DFT results

BaAs in C2/m
functional: r2SCAN+rVV10
avg. Bader vol. (Ba): 28.9 Å3
avg. Bader vol. (As): 37.0 Å3

Y₂SiO₄S in Pbcm
functional: r²SCAN
avg. Bader vol. (Y): 12.8 Å3
avg. Bader vol. (Si): 2.7 Å3
avg. Bader vol. (O): 13.8 Å3
avg. Bader vol. (S): 28.3 Å3

Pd9PtZn2 in P4/mmm
functional: r²SCAN
avg. Bader vol. (Pd): 15.2 Å3
avg. Bader vol. (Pt): 16.9 Å3
avg. Bader vol. (Zn): 11.1 Å3

YMg₂Ag₂ in P-3m1
functional: r²SCAN
avg. Bader vol. (Y): 18.2 Å3
avg. Bader vol. (Mg): 9.4 Å3
avg. Bader vol. (Ag): 39.4 Å3

Y₃Pd₅Si in Imma
functional: r²SCAN
avg. Bader vol. (Y): 15.1 Å3
avg. Bader vol. (Pd): 22.6 Å3
avg. Bader vol. (Si): 12.8 Å3

C₂₀H₁₀CoN₁₂ in P-1
functional: r2SCAN+rVV10
avg. Bader vol. (Co): 8.9 Å3
avg. Bader vol. (C): 10.5 Å3
avg. Bader vol. (N): 16.4 Å3
avg. Bader vol. (H): 5.7 Å3

Hf₂RhGa₃ in Cm
functional: r²SCAN
avg. Bader vol. (Hf): 14.8 Å3
avg. Bader vol. (Rh): 20.9 Å3
avg. Bader vol. (Ga): 16.9 Å3

ordered CsMg₀.₅Hg₀.₅I₃ in P1
functional: r2SCAN+rVV10
avg. Bader vol. (Cs): 41.9 Å3
avg. Bader vol. (Mg): 7.1 Å3
avg. Bader vol. (Hg): 26.7 Å3
avg. Bader vol. (I): 55.3 Å3